w-BN (space group P63mc) by HSE -> cell volume V 23.32 Å³, number of atoms in the cell 4